Simulation summary

We ran MACE-MPA-0 (machine-learned potential) on CuIn2Sn2 [C2/c] and found that its unit-cell volume is 482.8 Å³ and its number of formula units Z is 4.
We ran PET-OMat-S (machine-learned potential) on Ti4ZnSiC2 [P-6m2] and found that its unit-cell volume (8 atoms) is 107.4 Å³.
We ran PET-MAD-S 1.6+D3(BJ) (machine-learned potential) on Al2PAs [R3m] and found that its unit-cell volume (hexagonal axes) is 256.6 Å³, its number of formula units Z is 3 and its volume per atom is 21.39 Å³.
When Zn2SnO4 [I-42d] is calculated with SOGGA11, the unit-cell volume is 394.4 Å³ and the number of formula units Z is 4.
We ran PET-MAD-S 1.6 (machine-learned potential) on Ga4SeS3 [Pm] (remark: doubtful: it relaxed to a cell whose proportions differ from the given one's by over 8%) and found that its unit-cell volume is 190.1 Å³ and its number of formula units Z is 1.
We ran PET-MAD-S 1.6 (machine-learned potential) on In3GaP2Sb2 [Pmm2] and found that its unit-cell volume is 228.8 Å³ and its number of formula units Z is 1.
We ran DFT-PBEsol on Tm2CdS4 [Fd-3m] and found that its unit-cell volume is 1337 Å³ and its number of formula units Z is 8.
When BaLaPt2Bi2 [P-3m1] is calculated with DFT-r2SCAN, the unit-cell volume is 175.6 Å³ and the number of atoms in the cell is 6.
When SnGeTe2 [Pm] is calculated with PET-OMat-S (machine-learned potential), the unit-cell volume is 125.4 Å³ and the number of formula units Z is 1.
When Sr2(VO)3(SeO3)5 [Pnma] is calculated with r²SCANh, the unit-cell volume is 1620 Å³ and the number of atoms in the cell is 112.
We ran DFT-r2SCAN on Y3Mg4Ag4 [Immm] and found that its unit-cell volume is 507.3 Å³, its number of formula units Z is 2 and its volume per atom is 23.06 Å³.
We ran DFT-PBEsol on LaFeCN [P4/nmm] and found that its unit-cell volume is 95.04 Å³ and its number of formula units Z is 2.
When LiGaSiSe4 [I-4] is calculated with DFT-r2SCAN, the unit-cell volume is 348.0 Å³ and the number of atoms in the cell is 14.
When GeSi6C [Pm] is calculated with MACE-MPA-0 (machine-learned potential), the unit-cell volume (Z = 1) is 143.2 Å³.
When ZnCr2Se4 [Fd-3m] is calculated with DFT-PBEsol, the unit-cell volume (Z = 8) is 1129 Å³.
We ran DFT-r2SCAN on FeNi3 [P-6m2] and found that its unit-cell volume (4 atoms) is 43.40 Å³.
We ran optB86b-vdW on La3Si2 [P4/mbm] and found that its unit-cell volume is 273.3 Å³, its number of formula units Z is 2 and its volume per atom is 27.33 Å³.
We ran DFT-r2SCAN on Zr2Ti5N8 [C2/m] and found that its unit-cell volume (Z = 2) is 321.3 Å³.
We ran BEEF-vdW on LaAu3 [P63/mmc] and found that its unit-cell volume is 189.4 Å³ and its number of atoms in the cell is 8.
When pyrochlore Lu2Sn2O7 is calculated with DFT-r2SCAN, the unit-cell volume (88 atoms) is 1097 Å³.
When GeBiSbTe4 [P2] is calculated with PET-OMat-S (machine-learned potential), the unit-cell volume is 481.4 Å³ and the number of atoms in the cell is 14.
When LiGe [P42/n] is calculated with r²SCAN+rVV10, the unit-cell volume is 582.7 Å³, the number of atoms in the cell is 32 and the volume per atom is 18.21 Å³.
We ran DFT (LDA) on Ti3W [Pm-3n] and found that its unit-cell volume (Z = 2) is 124.7 Å³.
When SrPbV2O8 [C2/c] is calculated with r²SCAN+U, the unit-cell volume (Z = 4) is 739.7 Å³.
We ran r²SCAN+rVV10 on Li3Y4MgSn4Bi4 [P-4m2] and found that its unit-cell volume is 405.4 Å³ and its number of formula units Z is 1.
We ran vdW-DF-C09 on Zr3NiAuCuAl3 [P-6] and found that its unit-cell volume is 151.2 Å³, its number of formula units Z is 1 and its volume per atom is 16.80 Å³.
We ran MACE-MPA-0 (machine-learned potential) on Ba2Sr2As2O [I4/mmm] and found that its unit-cell volume (Z = 2) is 424.0 Å³.
We ran DFT-PBEsol on SnGeSi2O8 [Pm] and found that its unit-cell volume is 111.4 Å³, its number of formula units Z is 1 and its volume per atom is 9.281 Å³.
When half-Heusler MgNiSb is calculated with DFT-r2SCAN, the unit-cell volume (12 atoms) is 219.4 Å³.
We ran WC on SnGeSi4O12 [C2] and found that its unit-cell volume (36 atoms) is 462.3 Å³ and its volume per atom is 12.84 Å³.
When Ba4Fe3HfO12 [Cm] is calculated with DFT-HSE06, the unit-cell volume (40 atoms) is 520.4 Å³.
We ran DFT-HSE06 on CrNi3Zn2 [P4/mmm] and found that its unit-cell volume (6 atoms) is 68.24 Å³.